Within r2SCAN+rVV10, YPSe4 (P-1) is found to have an electron effective mass parallel to the layers of 0.62 m_0, an n-type DOS effective mass of 1.4 m_0, a CB effective density of states at 300 K of 4e+19 per cm³, an energy of the next conduction band above the lowest one of 0.55 eV, a hole eff. mass of 1.6 m_0 and a hole effective mass parallel to the layers of 1.4 m_0. Within r2SCAN+rVV10, C12H12NaO12Sm (C222_1, no. 20) is found to have an electron effective mass parallel to the layers of 2.3 m_0, an n-type DOS effective mass of 3.1 m_0, a CB effective density of states at 300 K of 1.4e+20 per cm³, an energy of the next conduction band above the lowest one of 0.54 eV, a hole eff. mass of 3.1 m_0 and a hole effective mass parallel to the layers of 2.1 m_0. NbIrSe4 (Cm, no. 8) was studied in r2SCAN+rVV10, where its electron effective mass parallel to the layers equals 0.51 m_0, its n-type DOS effective mass equals 1.2 m_0, its CB effective density of states at 300 K equals 3.3e+19 per cm³, its energy of the next conduction band above the lowest one equals 0.96 eV, its hole eff. mass equals 0.87 m_0 and its hole effective mass parallel to the layers equals 1.4 m_0. Within r2SCAN+rVV10, CuS3I (P1, no. 1) is found to have an electron effective mass parallel to the layers of 0.69 m_0, an n-type DOS effective mass of 1.6 m_0, a CB effective density of states at 300 K of 5e+19 per cm³, an energy of the next conduction band above the lowest one of 0.72 eV, a hole eff. mass of 1.3 m_0 and a hole effective mass parallel to the layers of 1.2 m_0. Within r2SCAN+U+rVV10, LiTiCl4 (P2/m) is found to have an electron effective mass parallel to the layers of 11 m_0, an n-type DOS effective mass of 14 m_0, a CB effective density of states at 300 K of 1.3e+21 per cm³, a CB1–CB2 separation within the CBM spin channel of 0.01 eV, a hole eff. mass of 4.9 m_0 and a hole effective mass parallel to the layers of 3.3 m_0. Within r2SCAN+rVV10, AuSO4 (P-1, no. 2) is found to have an electron effective mass parallel to the layers of 5.5 m_0, an n-type DOS effective mass of 17 m_0, a CB effective density of states at 300 K of 1.7e+21 per cm³, an energy of the next conduction band above the lowest one of 2.71 eV, a hole eff. mass of 2.9 m_0 and a hole effective mass parallel to the layers of 3.0 m_0. Within r2SCAN+rVV10, AgTcCl4 (P-1, no. 2) is found to have an electron effective mass parallel to the layers of 10 m_0, an n-type DOS effective mass of 12 m_0, a CB effective density of states at 300 K of 1e+21 per cm³, a CB1–CB2 separation within the CBM spin channel of 0.00 eV, a hole eff. mass of 6.3 m_0 and a hole effective mass parallel to the layers of 5.4 m_0. Bi3PS3 (P2_1/m, no. 11) was studied in r2SCAN+rVV10, where its electron effective mass parallel to the layers equals 0.21 m_0, its n-type DOS effective mass equals 0.51 m_0, its CB effective density of states at 300 K equals 9.2e+18 per cm³, its energy of the next conduction band above the lowest one equals 0.16 eV, its hole eff. mass equals 0.20 m_0 and its hole effective mass parallel to the layers equals 0.14 m_0.